First-principles data

Formula & Space group & System & Theory & Remark & net magnetic moment μ [μB/atom] & experimental value \\
\hline
O6 S1 Ti2 Tl6 & C2/m & - & r²SCAN+rVV10 & - & 0.00 & - \\
B2 Na6 O7 & P-1 & - & HSE06 & - & 0.00 & - \\
Li2 Se6 U1 V2 & C2/m & - & r2SCAN & - & 0.55 & - \\
LiMnAsO & Pmma & - & r²SCAN+rVV10 & - & 0.00 & - \\
Ir2 S4 Sr1 & P21/m & - & r²SCANh & - & 0.00 & - \\
A-site-ordered perovskite CaCu3Ru4O12 & - & - & r2SCAN & - & 0.25 & - \\
Cd1 Cs1 F6 Zn1 & Imma & - & r2SCAN & - & 0.11 & - \\
CoIr3 & I4/mmm & - & PBEsol & - & 0.00 & - \\
B6 Co1 Y2 & Pbam & - & r2SCAN & - & 0.00 & - \\
Y4AgGa3 & C2/m & - & r2SCAN & the magnetic order is undecided & 0.07 & - \\
C2 Nb3 Pt1 & P63/mmc & - & PBEsol & - & 0.00 & - \\
Ce1 Co2 P2 & I4/mmm & - & r2SCAN & - & 0.00 & - \\
Hf3 Mn1 Te8 & R-3m & - & r²SCAN+rVV10 & - & 0.29 & - \\
Ge2 Sb4 Sr3 & P21/c & - & r²SCAN+rVV10 & - & 0.00 & - \\
C1 Fe2 V1 & Pna21 & - & BEEF-vdW & - & 0.41 & - \\
Na2CrPuS4 & P2/m & - & r2SCAN & - & 0.00 & - \\
Ag4 Al1 Fe2 In1 O8 & C2/m & - & r2SCAN & - & 0.00 & - \\
Cr1 Ir5 & P4/mmm & (110)-oriented surface, slab thickness = 7.6 Å & PBEsol & - & 0.09 & - \\
Al2 Ba1 Hf1 O6 & C2 & - & r2SCAN & - & 0.00 & - \\
Mo1 Ni1 Si1 & Pnma & - & r2SCAN & - & 0.00 & - \\
Rh2 Sc3 & P4/mmm & - & r2SCAN & - & 0.22 & - \\
Co1 Pt3 Si4 Y2 & P-4m2 & - & r2SCAN & - & 0.00 & - \\
BaCu3Ga5 & P21/c & - & r2SCAN & - & 0.00 & - \\
Cd3 V1 & Pm-3m & -1% uniaxial strain parallel to [110] & AM05 & not the ground state & 0.62 & - \\
PtSc2ZrO6 & Cmmm & - & r2SCAN & - & 0.00 & - \\
TiCuAl & Imma & - & HSE06 & - & 0.48 & - \\
Cr2FePd9 & P4/mmm & - & r2SCAN & - & 0.00 & - \\
Au4 N8 Ti11 & R-3m & - & r2SCAN & - & 0.00 & - \\
Mg2TiPt3 & P4/mmm & - & r2SCAN & - & 0.11 & - \\
Co2 Li5 Ni3 O10 & P-1 & - & r²SCAN+U & - & 0.00 & - \\
Co3 Mo1 Ru6 & P3m1 & (10-10) biaxial strain, ε = +3% & r²SCAN+rVV10 & doubtful: the cells may differ in a second way, such as a distortion that only some of them made, so their differences needn't come from the stated change & 0.59 & - \\
Al1 Fe2 Mn1 & F-43m & - & r2SCAN & - & 2.02 & Al1 Fe2 Mn1 (L2_1, Fm-3m): saturation moment per atom 0.395 μB \\